BrGdTe [Pmmn, #59] by HSE06 => calculated band gap 2.2 eV
Al4CaRhSi2 [P4/mmm, #123] by r²SCAN => resistivity times mean free path along worst axis 52.2 ×10⁻¹⁶ Ω m²
B8Ga2Y5 [P4/mbm, #127] by r²SCAN => plasma frequency 2.55 eV, rms Fermi velocity 2.98 ×10⁵ m/s, resistivity times mean free path 25.0 ×10⁻¹⁶ Ω m², lowest plasma frequency 2.27 eV, highest plasma frequency 2.69 eV, resistivity times mean free path along best axis 21.9 ×10⁻¹⁶ Ω m²
Cu2Si [Cmmm] by r²SCAN => elastic constant (C11) 234 GPa, elastic constant (C12) 117 GPa, elastic constant (C13) 119 GPa, elastic constant (C22) 237 GPa, elastic constant (C23) 109 GPa, elastic constant (C33) 233 GPa
AuBaPtSb2 [P2_1/m, #11] by r2SCAN+rVV10 => formation energy -0.8 eV per atom
B2CoY [Pnma, #62] by r²SCAN => vibrational free energy (50 K) 72 meV/atom, vibrational free energy (100 K) 70 meV/atom, vibrational free energy (200 K) 62 meV/atom, vibrational free energy (298 K) 47 meV/atom, vibrational free energy (600 K) -34 meV/atom, vibrational free energy (1000 K) -197 meV/atom
MgPdSr [P-6m2, #187] by GGA-PBEsol => volume 26 Å³ per atom
CaF7Nb [P2_1/m, #11], electrons by r2SCAN + spin-orbit coupling (remark: The electrons are so heavy that they may hop rather than move in bands, which the calculation assumes) => Seebeck coefficient at 300 K (doping 1e+18 per cm³) -805 μV/K, Seebeck coefficient at 300 K (doping 1e+19 per cm³) -607 μV/K, Seebeck coefficient at 300 K (doping 1e+20 per cm³) -408 μV/K, Seebeck coefficient at 300 K (doping 1e+21 per cm³) -210 μV/K
CaRu2Zr2 [I4/mmm, #139] by HISS => lowest optical phonon at the zone centre (negative if imaginary) 56.08 cm⁻¹
F6SnSr [R-3m, #166] by GGA-PBEsol => electron effective mass 0.57 electron masses
Co2CuFe3O24P6 [R3, #146] by r2SCAN+U => magnetic moment 0.1 μB per atom
GeS (germanium(II) sulfide) [P3m1, #156], (0001) biaxial strain, ε = -1% by rev-vdW-DF2 (remark: without LO-TO splitting) => highest zone-center phonon 350 cm⁻¹
GaInN4ScY [Pm, #6] by GGA-PBEsol => formation energy -0.8 eV per atom
Hf2Sc2Zr5 [C2/m, #12] by r²SCAN (remark: metallic, and in good metals electrons carry most of the heat) => bulk over shear modulus 2.40, longitudinal sound speed 4.23 km/s, transverse sound speed 2.19 km/s, mean sound speed 2.45 km/s, Debye temperature 255 K, minimum lattice thermal conductivity 0.59 W/(m K)
ZnAl2Te2Se2 [P1] by r2SCAN+rVV10 => volume 27 Å³ per atom
AsNi5Se2 [I4/mmm, #139] by r2SCAN+rVV10 => magnetic moment 0.1 μB per atom
Mg4S6Si [Cc, #9] by r²SCAN => largest Pockels coefficient 0.78 pm/V, largest n3r 6.90 pm/V, largest n3r over the permittivity along the field 0.83 pm/V
NZr2(301) [P4_2/mnm, #136] by r²SCAN => surface energy 2.2 J/m²
RbTbCdTe3 [Cmcm], at 300 K by r2SCAN+rVV10 => cubic forces at classical thermal displacements percent of harmonic 22, four phonon percent of heat carrying phonons scattering 15, tunnelling percent of conductivity 8
GeLuTe3 [P-31m, #162] by r2SCAN+rVV10 => electrons per atom (filled shells, Lu 5d) 1.9, electrons per atom (filled shells, Lu 4f) 14, band centre from the valence band top (filled shells, Lu 4f) -4.86 eV, electrons per atom (filled shells, Ge 4s) 1.4, band centre from the valence band top (filled shells, Ge 4s) -8.98 eV, electrons per atom (filled shells, Ge 4p) 2.5
NPSr2Zn [P2_1/m, #11], temp. 600 K by r²SCAN => frequency below which heat is carried in 100 nm grains (50%) 67 cm-1, frequency below which heat is carried in 100 nm grains (90%) 152 cm-1
CaLa2Rh2 [P4/mbm, #127] by r²SCAN => shear modulus 16.4 GPa, Young's modulus 45.4 GPa, Poisson ratio 0.38, density 6.87 g/cm³, hydrostatic bulk modulus 65.8 GPa, universal anisotropy index 0.49
orthorhombic magnesium orthosilicate (101)/orthorhombic AlInN2(100) [wurtzite (11-20)] junction by r2SCAN+rVV10 => work of separation 1.84 J/m², shortest distance across 1.82 Å, interface dipole -2.16 eV
amorphous Si0.66Y0.34O1.377N0.302 by a learned potential => density 3.472 g/cm³, number density 74.623 atoms/nm³, mean coordination of the cations 4.865